Q: What does MS-PBEl give for PbMn2F6 (space group P-31m, No. 162) (remark: other calculations of this phase find no net moment)?
A: The magnetic moment is 10.00 μB per formula unit.

Q: What does DFT (r2SCAN) give for Pd3BH (space group R3c, No. 161)?
A: The magnetic moment is 0.00 μB per formula unit.

Task: estimate the DFT (r2SCAN) result for RbNaAu (space group P4/nmm, No. 129).
Answer: magnetic moment 0.00 μB/formula unit

Q: What does DFT (PBEsol) give for YZr5N4 (space group C2/m, No. 12)?
A: The total magnetic moment is 0.00 μB per formula unit.

Q: What does DFT (r2SCAN) give for Ti2MoFe4Sn (space group P4/mmm, No. 123)?
A: The net magnetic moment is 0.00 μB per formula unit.

Q: What does DFT (r2SCAN) give for RaNbO3 (space group Pm-3m)?
A: The magnetic moment is 0.00 μB/formula unit.

Task: estimate the DFT (r2SCAN) result for Mo2SnB2 (space group I-4m2, No. 119).
Answer: total magnetic moment 0.00 μB per formula unit

Q: What does DFT (r2SCAN) give for Li9O4 (space group P-31m, No. 162)?
A: The total magnetic moment is 0.00 μB per formula unit.